{"formula": "BaCoO5Y2", "sg": "Pnma", "xc": "r2SCAN+U", "E_hull [meV/atom]": 0.0, "crystallographic density Dx [g/cm3]": 6.06}
{"formula": "ordered ZrSe0.75S1.25", "sg": "Cm", "case": "on the lattice of Nb4Se3S5", "xc": "HSE06+D3(BJ)", "computed electronic band gap [eV]": 0.00}
{"formula": "MgHf2N3", "sg": "Pnma", "xc": "r²SCAN", "intraband plasma frequency [eV]": 4.89, "vF,rms [×10⁵ m/s]": 8.08, "interconnect figure of merit ρλ [×10⁻¹⁶ Ω m²]": 17.6, "ωp,min [eV]": 4.07, "maximum Drude plasma frequency [eV]": 6.11, "ρλ product along the best axis [×10⁻¹⁶ Ω m²]": 12.0}
{"formula": "C-type O3Y2", "case": "C_Y, site 24d at 0.28 0 0.25", "xc": "HSE", "emission linewidth at room temperature for hole capture by the -2 charge state [eV]": 0.91}
{"formula": "NdEr3S6", "sg": "P21/m", "case": "Tb on Nd's site", "xc": "r2SCAN with HSE06 band edges", "remark": "4f levels left out", "(0/2+) CTL above the VBM [eV]": 0.00, "(0/2+) CTL below the CBM [eV]": 1.80}
{"formula": "Mg2MnS8Sc3", "sg": "C2/m", "xc": "r²SCAN", "elastic constant C46 [GPa]": 10.6}
{"formula": "AgIn2Mg4Sr", "sg": "R-3m", "xc": "r²SCAN", "principal EFG component Vzz at the Sr site [×10²¹ V/m²]": -1.03, "asymmetry parameter of the electric field gradient at Sr": 0.00, "magnitude of CQ(Sr) [MHz]": 7.56, "position of the highest-frequency peak in the strontium NQR spectrum [MHz]": 1.26, "principal EFG component Vzz at the Ag site [×10²¹ V/m²]": 3.96, "asymmetry parameter of the electric field gradient at Ag": 0.00}
{"formula": "BiTe", "sg": "P4/mmm", "xc": "MS1", "density of states within about 0.4 eV of the Fermi energy [states/eV per atom]": 0.479, "energy difference ΔE vs. the rock salt (B1) structure [meV/atom]": -2.71}
{"formula": "ErTl7", "sg": "P4/mmm", "xc": "r2SCAN+rVV10", "bulk modulus B0 [GPa]": 45}
{"formula": "Zr2OsPdSb2", "sg": "I-42d", "xc": "r²SCAN", "average Bader volume of Zr [Å3]": 15.0, "average Bader volume of Os [Å3]": 24.6, "average Bader volume of Pd [Å3]": 21.9, "average Bader volume of Sb [Å3]": 25.7}
{"formula": "Br6RbScY", "sg": "P-31c", "xc": "HSE", "computed smallest direct gap [eV]": 1.54}
{"formula": "NaLiMoO4", "sg": "Cmcm", "xc": "r²SCAN", "distance between the nearest molybdenum and oxygen atoms [angstrom]": 1.77, "distance between the nearest lithium and oxygen atoms [angstrom]": 1.92, "distance between the nearest sodium and oxygen atoms [angstrom]": 2.38}